Simulation summary

formula; symmetry; method; result
ordered Cs0.5K0.5As; No. 38; r²SCAN+rVV10; "E_hull 71 meV per atom; E_coh per atom 2.49 eV atom⁻¹; DOS at EF 0.32 per eV per atom; bare linear specific-heat coefficient γb 1.50 mJ/(mol K²); theoretical density 3.83 g/cc"
CrMnPt6; No. 187; r2SCAN; "E_hull 72 meV per atom; E_coh per atom 5.45 eV atom⁻¹; DOS at EF 1.08 per eV per atom; bare linear specific-heat coefficient γb 20.40 mJ/(mol K²); theoretical density 17.69 g/cc; ΔEf with SOC -0.337 eV atom⁻¹"